Calculated properties

With r²SCAN+rVV10, we obtain for Sr4SeS3 (P4/mmm) (at 300 K) a percentage ratio of third-order to harmonic forces under classical thermal sampling of 17, a Γ_4ph as a percentage of Γ_total for heat-carrying phonons of 8 and a wave-like tunneling share of κL in percent of 2.
With r2SCAN, we obtain for CdAl4O7 (#15) (at T = 300 K) a percentage ratio of third-order to harmonic forces under classical thermal sampling of 14, a Γ_4ph as a percentage of Γ_total for heat-carrying phonons of 5 and a wave-like tunneling share of κL in percent of 7.
With r2SCAN, we obtain for Lu5Y3O12 (#24) (at T = 600 K) a percentage ratio of third-order to harmonic forces under classical thermal sampling of 20, a Γ_4ph as a percentage of Γ_total for heat-carrying phonons of 5 and a wave-like tunneling share of κL in percent of 14.
Calculations on eitelite Na2Mg(CO3)2 (at T = 300 K) with r2SCAN yield a percentage ratio of third-order to harmonic forces under classical thermal sampling of 14.
Calculations on BaLa2Cr2O7 (#139) (at T = 600 K) with r²SCAN+U yield a percentage ratio of third-order to harmonic forces under classical thermal sampling of 18, a Γ_4ph as a percentage of Γ_total for heat-carrying phonons of 16 and a wave-like tunneling share of κL in percent of 15.
Calculations on Ba3Sn2S7 (#14) (at T = 300 K) with r²SCAN+rVV10 yield a percentage ratio of third-order to harmonic forces under classical thermal sampling of 20, a Γ_4ph as a percentage of Γ_total for heat-carrying phonons of 19 and a wave-like tunneling share of κL in percent of 43.
Calculations on Na2GeTeO6 (#163) (at T = 300 K) with r2SCAN yield a percentage ratio of third-order to harmonic forces under classical thermal sampling of 13, a Γ_4ph as a percentage of Γ_total for heat-carrying phonons of 8 and a wave-like tunneling share of κL in percent of 4.
With r2SCAN, we obtain for Ba2ZnS2F2 (P-4m2) (at 300 K) a percentage ratio of third-order to harmonic forces under classical thermal sampling of 22, a Γ_4ph as a percentage of Γ_total for heat-carrying phonons of 6 and a wave-like tunneling share of κL in percent of 4.
With r2SCAN, we obtain for Al11O15N (P1) (at 600 K) a percentage ratio of third-order to harmonic forces under classical thermal sampling of 17, a Γ_4ph as a percentage of Γ_total for heat-carrying phonons of 5 and a wave-like tunneling share of κL in percent of 12.
Calculations on Ba6Sc2W3O18 (R-3m) (at 300 K) with r2SCAN yield a percentage ratio of third-order to harmonic forces under classical thermal sampling of 16, a Γ_4ph as a percentage of Γ_total for heat-carrying phonons of 7 and a wave-like tunneling share of κL in percent of 14.
Calculations on PrAlO3 (#167) (at T = 600 K) with r2SCAN yield a percentage ratio of third-order to harmonic forces under classical thermal sampling of 16, a Γ_4ph as a percentage of Γ_total for heat-carrying phonons of 15 and a wave-like tunneling share of κL in percent of 19.
Calculations on VO2 (#61) (at T = 300 K) with r²SCAN+U (remark: These force constants put the top of the spectrum at 813 cm⁻¹, where frozen waves give 856, so the fit is doubtful) yield a percentage ratio of third-order to harmonic forces under classical thermal sampling of 14, a Γ_4ph as a percentage of Γ_total for heat-carrying phonons of 3 and a wave-like tunneling share of κL in percent of 5.
Calculations on ordered ZnTe0.75Se0.25 (#215) (at T = 600 K) with r²SCAN+rVV10 yield a percentage ratio of third-order to harmonic forces under classical thermal sampling of 29, a Γ_4ph as a percentage of Γ_total for heat-carrying phonons of 28 and a wave-like tunneling share of κL in percent of 3.
With r2SCAN, we obtain for Li5GaO4 (#61) (at T = 300 K) a percentage ratio of third-order to harmonic forces under classical thermal sampling of 20, a Γ_4ph as a percentage of Γ_total for heat-carrying phonons of 3 and a wave-like tunneling share of κL in percent of 13.
Calculations on PrY3S6 (#11) (at T = 300 K) with r2SCAN yield a percentage ratio of third-order to harmonic forces under classical thermal sampling of 17, a Γ_4ph as a percentage of Γ_total for heat-carrying phonons of 4 and a wave-like tunneling share of κL in percent of 7.
With r2SCAN, we obtain for Sr2CuRhO6 (#87) (at T = 300 K) a percentage ratio of third-order to harmonic forces under classical thermal sampling of 19, a Γ_4ph as a percentage of Γ_total for heat-carrying phonons of 12 and a wave-like tunneling share of κL in percent of 19.
With r2SCAN, we obtain for RbLaW2O8 (#12) (at T = 300 K) a percentage ratio of third-order to harmonic forces under classical thermal sampling of 14, a Γ_4ph as a percentage of Γ_total for heat-carrying phonons of 8 and a wave-like tunneling share of κL in percent of 12.
With r2SCAN, we obtain for GdBi2O4Cl (#123) (at T = 600 K) a percentage ratio of third-order to harmonic forces under classical thermal sampling of 21, a Γ_4ph as a percentage of Γ_total for heat-carrying phonons of 15 and a wave-like tunneling share of κL in percent of 11.
With r²SCAN+rVV10, we obtain for Cd4TeSe3 (Pmm2) (at 300 K) a percentage ratio of third-order to harmonic forces under classical thermal sampling of 24, a Γ_4ph as a percentage of Γ_total for heat-carrying phonons of 32 and a wave-like tunneling share of κL in percent of 3.
With r²SCAN+rVV10, we obtain for Ba2ZnP2 (#72) (at T = 300 K) a percentage ratio of third-order to harmonic forces under classical thermal sampling of 21, a Γ_4ph as a percentage of Γ_total for heat-carrying phonons of 6 and a wave-like tunneling share of κL in percent of 6.
Calculations on Ca3BCNCl2 (#62) (at T = 600 K) with r2SCAN yield a percentage ratio of third-order to harmonic forces under classical thermal sampling of 24, a Γ_4ph as a percentage of Γ_total for heat-carrying phonons of 20 and a wave-like tunneling share of κL in percent of 27.
With r²SCAN+U, we obtain for NiWO4 (#12) (at T = 600 K) a percentage ratio of third-order to harmonic forces under classical thermal sampling of 19, a Γ_4ph as a percentage of Γ_total for heat-carrying phonons of 11 and a wave-like tunneling share of κL in percent of 18.
With r2SCAN, we obtain for orthorhombic BaSi2 (at T = 300 K) a percentage ratio of third-order to harmonic forces under classical thermal sampling of 20, a Γ_4ph as a percentage of Γ_total for heat-carrying phonons of 5 and a wave-like tunneling share of κL in percent of 7.
Calculations on Sr2SnO(PO4)2 (C2/c) (at 300 K) with r2SCAN yield a percentage ratio of third-order to harmonic forces under classical thermal sampling of 14, a Γ_4ph as a percentage of Γ_total for heat-carrying phonons of 16 and a wave-like tunneling share of κL in percent of 25.
Calculations on InSiS3 (#162) (at T = 600 K) with r²SCAN+rVV10 yield a percentage ratio of third-order to harmonic forces under classical thermal sampling of 22, a Γ_4ph as a percentage of Γ_total for heat-carrying phonons of 11 and a wave-like tunneling share of κL in percent of 8.
With r2SCAN, we obtain for SrHgO2 (#166) (at T = 600 K) a percentage ratio of third-order to harmonic forces under classical thermal sampling of 28, a Γ_4ph as a percentage of Γ_total for heat-carrying phonons of 17 and a wave-like tunneling share of κL in percent of 3.
Calculations on CrOSe (C2/m) (at 300 K) with r2SCAN yield a percentage ratio of third-order to harmonic forces under classical thermal sampling of 17, a Γ_4ph as a percentage of Γ_total for heat-carrying phonons of 4 and a wave-like tunneling share of κL in percent of 0.00.
With r²SCAN+U, we obtain for Ba2FeInO5 (#74) (at T = 300 K) a percentage ratio of third-order to harmonic forces under classical thermal sampling of 18, a Γ_4ph as a percentage of Γ_total for heat-carrying phonons of 14 and a wave-like tunneling share of κL in percent of 18.
Calculations on NiSeS (#198) (at T = 600 K) with r2SCAN yield a percentage ratio of third-order to harmonic forces under classical thermal sampling of 23, a Γ_4ph as a percentage of Γ_total for heat-carrying phonons of 8 and a wave-like tunneling share of κL in percent of 6.
With r2SCAN, we obtain for CaScS2F (P4/nmm) (at 600 K) a percentage ratio of third-order to harmonic forces under classical thermal sampling of 27, a Γ_4ph as a percentage of Γ_total for heat-carrying phonons of 17 and a wave-like tunneling share of κL in percent of 11.
Calculations on YMnAlO5 (#55) (at T = 300 K) with r²SCAN+U yield a percentage ratio of third-order to harmonic forces under classical thermal sampling of 13, a Γ_4ph as a percentage of Γ_total for heat-carrying phonons of 3 and a wave-like tunneling share of κL in percent of 4.
Calculations on α-SrCr2O4 (at T = 600 K) with r²SCAN+U yield a percentage ratio of third-order to harmonic forces under classical thermal sampling of 20, a Γ_4ph as a percentage of Γ_total for heat-carrying phonons of 7 and a wave-like tunneling share of κL in percent of 7.